Calculated properties

| Formula | Space group | Method | Unit cell volume [Å³] | Number of atoms in the cell |
|---|---|---|---|---|
| HgPbMn2Te4 | C2/m | PET-OMat-S (machine-learned potential) | 448.8 | 16 |